First-principles data

crystal; symmetry; system; functional; static dielectric constant ε0
Y2MoO5; Pnma; -; r2SCAN+U and HSE06; 16.9
NaMg2AlSe4; I-42m; -; DFT-PBEsol; 7.4
orthorhombic GeSr2; -; -; DFT-r2SCAN; 24.9
Ca2Cu3O5; Cmmm; -; r2SCAN and HSE06; 12.1
CdSiN2; I-42d; -; r2SCAN+D4; 10.9
Al2Mg3O6; R3m; in the unit cell of Mg3Ga2O6; DFT-r2SCAN; 13.9
Ba2Ga2TaNbO10; P-1; -; DFT-r2SCAN; 31.5
FrKBr2; R-3m; -; DFT-r2SCAN; 5.3